Simulation summary

Calculations on La<sub>6</sub>Gd<sub>2</sub>O<sub>11</sub> (space group P6<sub>3</sub>/mmc) (transition: Néel) with HSE06 fit to orders yield a Curie–Weiss temperature Θ<sub>CW</sub> from a spin-model fit to HSE06 energies of magnetic orders of -88 K.

Calculations on ordered In<sub>0.5</sub>Al<sub>0.5</sub>Sb (space group I-42d) (temperature: 600, bands: hse06, carriers: holes, doping: 19) with perturbation theory (r2SCAN) yield an ε<sub>∞</sub> (AMSET input) of 12.0.